Task: estimate the r2SCAN+U result for Rh2Ni9O12 (C2/m).
Answer: unit-cell volume 444.4 Å³ and number of formula units Z 2